Calculated properties

With r²SCAN+rVV10, we obtain for CsRb5Br6 (C2/m, No. 12) a shear modulus of 7.0 GPa, a Young's modulus of 18.3 GPa, a Poisson ratio of 0.30, a density of 3.49 g/cm³, a hydrostatic bulk modulus of 15.3 GPa and a universal anisotropy index of 4.3. Calculations on Mg4AuSn (I422) with DFT-r2SCAN yield a volume of 22.0 Å³ per atom. With r²SCAN+U shifted to the HSE06 gap, we obtain for BaCrF6 (C2/m, No. 12) a refractive index at 589 nm (at 21° from a) of 1.60, a refractive index at 589 nm (along b) of 1.67 and a refractive index at 589 nm (at 34° from c) of 1.68. With DFT-r2SCAN, we obtain for BaSrO2 (P4/mmm) an electrons per atom (filled shells, Ba 5p) of 5.9, a band centre from the valence band top (filled shells, Ba 5p) of -10.75 eV, an electrons per atom (filled shells, O 2p) of 5.4 and a band centre from the valence band top (filled shells, O 2p) of -1.27 eV.